DFT results

CaO3Sn in R-3, No. 148, +0.75% [0001]/[1-100] shear strain by DFT-PBEsol => computed min. direct gap 3.337 eV
Na2Y2UTe6 in C2/m by r²SCAN+rVV10 => cell volume per atom 33.6 Å3/atom
pyrite-type PtSb2 in Pa-3 by BLYP => incompressibility 81 GPa
Cl5FeSrTl in C2/c, No. 15 by r²SCAN+U+rVV10 => mean Fe spin magnetic moment including the spin polarization it induces 4 μB